DFT results

Sr2Ir5Si4 (space group Fmmm) by r2SCAN meta-GGA → colour CIELAB (L*) 75, colour CIELAB (a*) 5, colour CIELAB (b*) 4, colour CIELAB (C*) 6
Mg2NiAu (space group P4/mmm) by r2SCAN meta-GGA → colour CIELAB (L*) 85, colour CIELAB (a*) 2, colour CIELAB (b*) -3, colour CIELAB (C*) 4
Ni5Al3Si2 (space group Cmcm) by r2SCAN meta-GGA → colour CIELAB (L*) 71, colour CIELAB (a*) 5, colour CIELAB (b*) 4, colour CIELAB (C*) 6
Pd6Al2P (space group P-62m) by r2SCAN meta-GGA → colour CIELAB (L*) 82, colour CIELAB (a*) -7, colour CIELAB (b*) 6, colour CIELAB (C*) 9
SrNiAl9 (space group P6_3/mmc) by r2SCAN meta-GGA → colour CIELAB (L*) 86, colour CIELAB (a*) 0.00, colour CIELAB (b*) -3, colour CIELAB (C*) 3
Ca3Ni4B4N3 (space group I4/mmm) by r2SCAN meta-GGA → colour CIELAB (L*) 74, colour CIELAB (a*) -2, colour CIELAB (b*) 7, colour CIELAB (C*) 7
Cu2Ni3Se8 (space group C2/m) by r2SCAN meta-GGA → colour CIELAB (L*) 81, colour CIELAB (a*) -1, colour CIELAB (b*) 5, colour CIELAB (C*) 5
CaPt5Ga2 (space group Immm) by r2SCAN meta-GGA → colour CIELAB (L*) 81, colour CIELAB (a*) 0.00, colour CIELAB (b*) -2, colour CIELAB (C*) 2
CaLaNi4 (space group F-43m) by r2SCAN meta-GGA → colour CIELAB (L*) 77, colour CIELAB (a*) 4, colour CIELAB (b*) 0.00, colour CIELAB (C*) 4
ScHf7Zr2 (space group Cmmm) by r2SCAN meta-GGA → colour CIELAB (L*) 79, colour CIELAB (a*) 0.00, colour CIELAB (b*) 3, colour CIELAB (C*) 3
Sr2LaTe3 (space group P-3m1) by r2SCAN+rVV10 → colour CIELAB (L*) 43, colour CIELAB (a*) -2, colour CIELAB (b*) -19, colour CIELAB (C*) 19
LaCu13 (space group Fm-3c) by r2SCAN meta-GGA → colour CIELAB (L*) 81, colour CIELAB (a*) 5, colour CIELAB (b*) 0.00, colour CIELAB (C*) 5
CaZn10In (space group Pmmm) by r2SCAN meta-GGA → colour CIELAB (L*) 89, colour CIELAB (a*) 2, colour CIELAB (b*) -1, colour CIELAB (C*) 2
Pb2MgReO6 (space group Fm-3m) by r2SCAN meta-GGA → colour CIELAB (L*) 53, colour CIELAB (a*) 0.00, colour CIELAB (b*) -10, colour CIELAB (C*) 10
VRh (space group Cmmm) by r2SCAN meta-GGA → colour CIELAB (L*) 82, colour CIELAB (a*) 2, colour CIELAB (b*) -1, colour CIELAB (C*) 2
Y4GaI5 (space group C2/m) by r2SCAN+rVV10 → colour CIELAB (L*) 55, colour CIELAB (a*) 7, colour CIELAB (b*) 3, colour CIELAB (C*) 8
Hf4Zr3In (space group Immm) by r2SCAN meta-GGA → colour CIELAB (L*) 81, colour CIELAB (a*) -3, colour CIELAB (b*) 9, colour CIELAB (C*) 9
FeZnSb2 (space group P-3m1) by r2SCAN meta-GGA → colour CIELAB (L*) 81, colour CIELAB (a*) 1, colour CIELAB (b*) 1, colour CIELAB (C*) 1
Ag2Zn9Ga (space group P4/mmm) by r2SCAN meta-GGA → colour CIELAB (L*) 93, colour CIELAB (a*) 4, colour CIELAB (b*) 3, colour CIELAB (C*) 5
Zr2AgZn (space group P4/mmm) by r2SCAN meta-GGA → colour CIELAB (L*) 77, colour CIELAB (a*) 2, colour CIELAB (b*) 0.00, colour CIELAB (C*) 2
NpOSe (space group P4/nmm) by r2SCAN meta-GGA → colour CIELAB (L*) 65, colour CIELAB (a*) -1, colour CIELAB (b*) 2, colour CIELAB (C*) 3
PaOsSn (space group P-62m) by r2SCAN meta-GGA → colour CIELAB (L*) 78, colour CIELAB (a*) -1, colour CIELAB (b*) -1, colour CIELAB (C*) 2
Nb2VW3Mo6 (space group Immm) by r2SCAN meta-GGA → colour CIELAB (L*) 81, colour CIELAB (a*) 2, colour CIELAB (b*) 0.00, colour CIELAB (C*) 2
LaIr3Al2 (space group P6/mmm) by r2SCAN meta-GGA → colour CIELAB (L*) 81, colour CIELAB (a*) -2, colour CIELAB (b*) 4, colour CIELAB (C*) 4
Ba2PtIn3 (space group Cm) by r2SCAN meta-GGA → colour CIELAB (L*) 76, colour CIELAB (a*) 3, colour CIELAB (b*) 4, colour CIELAB (C*) 5
Ag8Al2Sn (space group C2/m) by r2SCAN meta-GGA → colour CIELAB (L*) 86, colour CIELAB (a*) 1, colour CIELAB (b*) 2, colour CIELAB (C*) 3
Zr4C2BiS (space group P-6m2) by r2SCAN meta-GGA → colour CIELAB (L*) 78, colour CIELAB (a*) 0.00, colour CIELAB (b*) 9, colour CIELAB (C*) 9
Lu5Au2Te2 (space group Cmce) by r2SCAN+rVV10 → colour CIELAB (L*) 72, colour CIELAB (a*) -2, colour CIELAB (b*) 14, colour CIELAB (C*) 14
TaNb2B6 (space group P6/mmm) by r2SCAN meta-GGA → colour CIELAB (L*) 87, colour CIELAB (a*) -3, colour CIELAB (b*) 4, colour CIELAB (C*) 5
dimanganese phosphide (Mn2P) (space group P4/nmm) by r2SCAN meta-GGA → colour CIELAB (L*) 78, colour CIELAB (a*) -1, colour CIELAB (b*) 5, colour CIELAB (C*) 5
Y2NiRh (space group P4/mmm) by r2SCAN meta-GGA → colour CIELAB (L*) 71, colour CIELAB (a*) 9, colour CIELAB (b*) 3, colour CIELAB (C*) 9
ZrTaGa (space group P4/nmm) by r2SCAN meta-GGA → colour CIELAB (L*) 75, colour CIELAB (a*) 3, colour CIELAB (b*) 0.00, colour CIELAB (C*) 3